KIr₂As₂ (space group I4/mmm) by r2SCAN+rVV10 -> crystallographic density Dx 9.01 g/cc, ΔE vs. competing phases -79 meV atom⁻¹, cohesive energy 4.95 eV/atom, density of states at the Fermi level 0.25 per eV per atom
ThSiTe (space group I4/mmm) by PBE -> crystallographic density Dx 8.03 g/cc, ΔE vs. competing phases 16 meV atom⁻¹, cohesive energy 5.31 eV/atom, density of states at the Fermi level 0.24 per eV per atom [measured: ThSiTe (tetragonal): density 8.07 g/cm³ (powder, calculated from X-ray cell)]
MoPd₃ (space group I4/mmm) by PBEsol -> crystallographic density Dx 11.88 g/cc, mean nearest-neighbor separation 2.706 Å, lattice parameter a 3.827 Å, cell parameter along the c axis 7.926 Å, avg. NN distance at the Mo site (12 neighbors) 2.738 Å
Na₂Pb₂Se₃ (space group C2/c) by r2SCAN+rVV10 -> crystallographic density Dx 5.57 g/cc, ΔE vs. competing phases 62 meV atom⁻¹, cohesive energy 3.23 eV/atom
Cu₂CoO₃ (space group Pmmn) by r²SCAN -> crystallographic density Dx 6.44 g/cc, ΔE vs. competing phases 148 meV atom⁻¹, cohesive energy 4.35 eV/atom
NaCaBr₃ (space group R3̄) by r2SCAN+rVV10 -> crystallographic density Dx 3.30 g/cc, ΔE vs. competing phases 6 meV atom⁻¹, cohesive energy 3.65 eV/atom
LiV₂Cl₆ (space group Pnn2) by r²SCAN -> crystallographic density Dx 2.85 g/cc, cohesive energy 3.85 eV/atom, density of states at the Fermi level 0.23 per eV per atom
RbReO₄ (space group R3m) by r²SCAN -> crystallographic density Dx 4.19 g/cc [measured: RbReO4 (H0_4, I41/a): density 4.99 g/cm³]
Rb2NbF6 (space group P-3m1) by PBE -> crystallographic density Dx 3.83 g/cc, ΔE vs. competing phases -20 meV atom⁻¹, cohesive energy 4.71 eV/atom
Si₈BAs (space group I4̄) by r²SCAN -> crystallographic density Dx 2.78 g/cc, ΔE vs. competing phases 48 meV atom⁻¹, cohesive energy 4.64 eV/atom
MnSi (space group Pm-3m), no spin by r²SCAN -> crystallographic density Dx 6.52 g/cc, cohesive energy 4.06 eV/atom, density of states at the Fermi level 0.898 per eV per atom [measured: MnSi (cubic, P213): density 5.85 g/cm³ (theoretical density)]
BaNiBi3 (space group P63/mmc) by r²SCAN -> crystallographic density Dx 9.03 g/cc, ΔE vs. competing phases 110 meV atom⁻¹, cohesive energy 3.08 eV/atom, density of states at the Fermi level 0.53 per eV per atom
Li₄Cu₃S₄ (space group P3m1) by r²SCAN -> crystallographic density Dx 3.16 g/cc, ΔE vs. competing phases 196 meV atom⁻¹, cohesive energy 3.46 eV/atom, density of states at the Fermi level 0.38 per eV per atom
RbFeCl4 (space group P21) by r2SCAN+U+rVV10 -> crystallographic density Dx 2.72 g/cc, ΔE vs. competing phases -42 meV atom⁻¹
Ba₂Cd(BO₃)₂ (space group C2/m) by r²SCAN -> crystallographic density Dx 5.62 g/cc, ΔE vs. competing phases 8 meV atom⁻¹, cohesive energy 5.83 eV/atom
Co2F7 (space group Cm) by r2SCAN+U -> crystallographic density Dx 3.54 g/cc, ΔE vs. competing phases 73 meV atom⁻¹